With r2SCAN+rVV10, we obtain for tetragonal Ge1 Ni1 S2 (P4/nmm) a unit cell volume of 149.3 Å³ and a number of formula units Z of 2.

Calculations on orthorhombic Cu5 Mn1 O4 (Aea2) with PBE+U yield a unit cell volume of 517.6 Å³ and a number of formula units Z of 4.